Calculated properties

Compound  Space group  Theory  Result
Ba2Au2Zn3  C2/m  r2SCAN meta-GGA  E_above_hull 84 meV atom⁻¹; cohesive energy of the solid 2.64 eV/atom; density of states at the Fermi level 0.63 per eV per atom; γ_band 10.36 mJ/(mol K²); density 8.22 g cm⁻³; DFT+SOC formation energy -0.458 eV/atom
tetragonal Sr₂Rh₄ZnGe₃  P-4m2, #115  r2SCAN meta-GGA  E_above_hull 10 meV atom⁻¹; cohesive energy of the solid 4.58 eV/atom; density of states at the Fermi level 0.39 per eV per atom; γ_band 9.3 mJ/(mol K²); density 7.77 g cm⁻³